First-principles data

When interstitial hydrogen in tetragonal InAlN2 [I-42d] is calculated with r2SCAN with HSE06 band edges, the (+/0) thermodynamic transition level above the valence band edge is 2.51 eV and the donor ionization energy (+/0) is 0.03 eV.

When the (110) surface of La4MgIr [F-43m] (ending in Mg over 5 La) is calculated with r2SCAN, the work function Φ is 2.8 eV.

We ran r2SCAN with HSE06 band edges on a vacancy on the tantalum sublattice in monoclinic KTaS5 [P2_1/c] (site multiplicity 4, Wyckoff letter e, coordinates 0.04 0.07 0.74) (remark: further charges may be stable) and found that its 0–0 transition energy for electron capture starting from charge state +1 is 1.78 eV, its relaxation energy for electron capture in charge state +1 is 0.79 eV, its avg. phonon energy (e⁻ capture at q = +1) is 25 meV, its lower bound on the Huang–Rhys factor S for electron capture in charge state +1 is 30.9, its classical nonradiative multiphonon (NMP) barrier for electron capture in charge state +1 is 0.32 eV and its emission peak energy for radiative electron capture in charge state +1 is 1.00 eV.

When Al on Ga's site next to Ca on Ga's site in wurtzite GaN [P63mc] is calculated with HSE06, the complex binding energy for EF at the VBM (energy cost of separating the pair) is 0.07 eV, the complex binding energy for EF at midgap (energy cost of separating the pair) is 0.05 eV, the complex binding energy for EF at the CBM (energy cost of separating the pair) is 0.05 eV and the complex binding energy for neutral defects (energy cost of separating the pair) is 0.05 eV.

We ran SevenNet-l3i5 (machine-learned potential) on monoclinic MoRuNi2 [C2/m] and found that its highest Γ-point phonon frequency of the simulation cell is 253.0 cm^-1.

We ran r2SCAN on monoclinic La2Cu2Ag3 [C2/m] and found that its mean atomic volume is 21 Å³ per atom.

When monoclinic Y3Pd2Au [P2_1/m] is calculated with r2SCAN, the interband contribution to ε2 at 0.5 eV is 73, the interband contribution to ε2 at 0.75 eV is 53, the interband contribution to ε2 at 1 eV is 35, the interband contribution to ε2 at 1.25 eV is 26, the interband contribution to ε2 at 1.5 eV is 17 and the interband contribution to ε2 at 2 eV is 13.

When MnSc2O4 [Fd-3m] is calculated with r2SCAN+U, the G-modulus is 68.4 GPa, the modulus of elasticity in tension is 179 GPa, the transverse contraction ratio is 0.31, the density ρ is 4.01 g/cm3, the incompressibility K is 157 GPa and the universal anisotropy is 0.32.

When monoclinic MnGeO3 [C2/c] is calculated with r2SCAN + SOC, the magneto-crystalline anisotropy energy density K_MCA is 0.072 MJ/m³ and the MAE is 0.027 meV per magnetic atom. In the lab, MnGeO3 (orthopyroxene (enstatite type), Pbca) shows a magnetic anisotropy constant of 0.0043 MJ/m³ (K1 within the (100) plane, antiferromagnetic state).

When WFe2B4 [Immm] is calculated with r2SCAN + SOC, the orbital moment of Fe for a-axis magnetisation is 0.031 μB.

When orthorhombic Ca5Sn2Te2 [Cmce] is calculated with HSE06, the theoretical band gap is 1.3 eV.

When rhombohedral Y2Mn5Co12 [R-3m] is calculated with r2SCAN, the theoretical band gap is 0.0 eV.